First-principles data

compound, symmetry, case, theory, remark, result
TbYGeBr2, P3m1, -, r2SCAN+rVV10 shifted to the HSE06 gap, 4f levels left out, theoretical onset above band gap 0.46 eV; onset of direct absorption at 10 per μm 0.97 eV; direct absorption at 589 nm 33 per μm; efficiency of an ideal solar cell 0.5 μm thick by direct absorption 9.1 %
GaMoF6, R-3, -, r2SCAN+U, -, mean spins with what they induce (Mo) 3 μB
Ag2Zn3Ga3, R32, -, DFT-LDA, -, formation energy -0.01 eV per atom
TaWMo2N4, C2, "neutral antisite Ta on the Mo sublattice (site 2 of 2), 24-atom cell, from the pure elements", HSE, doubtful: it includes the strain energy of another functional's geometry, formation energy -2.21 eV
SmAg2In, Fm-3m, -, r²SCAN, -, mean linear thermal expansion (100 K) 15.4 ppm/K; mean linear thermal expansion (200 K) 17.2 ppm/K; mean linear thermal expansion (300 K) 17.6 ppm/K; mean linear thermal expansion (400 K) 17.7 ppm/K; mean linear thermal expansion (500 K) 17.8 ppm/K; mean linear thermal expansion (700 K) 17.9 ppm/K
spinel Lu2CdSe4, -, -, r2SCAN+rVV10, -, mean on site force constant (Lu) 128 N/m; mean on site force constant (Cd) 83 N/m; mean on site force constant (Se) 110 N/m
SrCa2O3, P-3m1, -, r²SCAN, -, theoretical smallest direct gap 4.203 eV
CaCd2Sb2, P-3m1, -, r2SCAN+rVV10, -, nearest neighbours (Cd–Sb) 2.87 Å; nearest neighbours (Ca–Sb) 3.23 Å